Calculated properties

Within r2SCAN+U, monoclinic Na3Ni2GaO6 (C2/m, monoclinic) is found to have a distance to the next valence band of its spin of 0.11 eV.
Within r2SCAN+U+rVV10, monoclinic CsZnVCl6 (C2, monoclinic) is found to have a distance to the next valence band of its spin of 0.05 eV.
Within r2SCAN+U, KTl2Co2F7 (C2) is found to have a distance to the next valence band of its spin of 0.00 eV.
Within r2SCAN+U, NiSO4·H2O (C2/c) is found to have a distance to the next valence band of its spin of 0.15 eV.
Gd3NbO4S3 (Pna21) was studied in DFT-r2SCAN, where its distance to the next valence band of its spin equals 0.00 eV.
Within DFT-r2SCAN, AgZn2WO6 (P21/c) is found to have a distance to the next valence band of its spin of 0.00 eV.
triclinic Tb2CuGe4O12 (P-1, triclinic) was studied in DFT-r2SCAN, where its distance to the next valence band of its spin equals 0.15 eV.
Mn(N2H5)2(SO4)2 (P-1) was studied in r2SCAN+U+rVV10, where its distance to the next valence band of its spin equals 0.35 eV.
orthorhombic TlCdCrF6 (Imma, orthorhombic) was studied in r2SCAN+U, where its distance to the next valence band of its spin equals 0.27 eV.
Within r2SCAN+U, trigonal AgMgVCl6 (P-31c, trigonal) is found to have a distance to the next valence band of its spin of 0.00 eV.
triclinic BaCaCo2Fe2O7 (P1, triclinic) was studied in r2SCAN+U, where its distance to the next valence band of its spin equals 0.02 eV.
orthorhombic LiAmTi2O6 (Pmc21, orthorhombic) was studied in DFT-r2SCAN, where its distance to the next valence band of its spin equals 0.03 eV.
monoclinic La2PdRhO6 (C2/m, monoclinic) was studied in DFT-r2SCAN, where its distance to the next valence band of its spin equals 0.02 eV.
trigonal Tl3PbMn2Cl9 (P-3m1, trigonal) was studied in r2SCAN+U+rVV10, where its distance to the next valence band of its spin equals 0.30 eV.
Within r2SCAN+rVV10, monoclinic K2PuI4Cl2 (C2/m, monoclinic) is found to have a distance to the next valence band of its spin of 0.14 eV.
Ca3Ce2PuP6 (C2/m) was studied in DFT-r2SCAN, where its distance to the next valence band of its spin equals 0.12 eV.
monoclinic IrSbXeF12 (Cc, monoclinic) was studied in r2SCAN+rVV10, where its distance to the next valence band of its spin equals 0.43 eV.
Within r2SCAN+rVV10, triclinic (O2)Sb(Cl2)F6 (P-1, triclinic) is found to have a distance to the next valence band of its spin of 0.15 eV.
Dy7C2OI12 (P-1) was studied in r2SCAN+rVV10, where its distance to the next valence band of its spin equals 0.05 eV.
monoclinic K2AcNpSe4 (P2/m, monoclinic) was studied in r2SCAN+rVV10, where its distance to the next valence band of its spin equals 0.24 eV.
CrTa2O6 (P21/c) was studied in r2SCAN+U, where its distance to the next valence band of its spin equals 1.60 eV.
Within r2SCAN+rVV10, Nb2Br8Cl (P-1) is found to have a distance to the next valence band of its spin of 1.35 eV.
Within r2SCAN+U, cubic Be3Mn4Si3O12Te (P-43n, cubic) is found to have a distance to the next valence band of its spin of 0.00 eV.
Within DFT-r2SCAN, In2CrTeO8 (Cmmm) is found to have a distance to the next valence band of its spin of 0.62 eV.
Within r2SCAN+U, Ca2VWO6 (C2/m) is found to have a distance to the next valence band of its spin of 0.01 eV.
Within r2SCAN+U, Ba2YMn2F11 (P32) is found to have a distance to the next valence band of its spin of 0.00 eV and a distance to the valence top of the other spin of 0.30 eV.
monoclinic Fe2PdCl8 (C2/m, monoclinic) was studied in r2SCAN+U+rVV10, where its distance to the next valence band of its spin equals 0.15 eV.
monoclinic NaCrHfS4 (P2/m, monoclinic) was studied in DFT-r2SCAN, where its distance to the next valence band of its spin equals 0.06 eV.
monoclinic NiAsO4·H2O (C2/c, monoclinic) was studied in r2SCAN+U, where its distance to the next valence band of its spin equals 0.22 eV.
Within r2SCAN+U, hexagonal SrGa3Cr9O19 (P63/mmc, hexagonal) is found to have a distance to the next valence band of its spin of 0.00 eV.
Within r2SCAN+rVV10, trigonal CsPbPuI6 (P312, trigonal) is found to have a distance to the next valence band of its spin of 0.15 eV and a distance to the valence top of the other spin of 0.75 eV.
CaV4O10 (Pmm2) was studied in r2SCAN+U, where its distance to the next valence band of its spin equals 0.20 eV.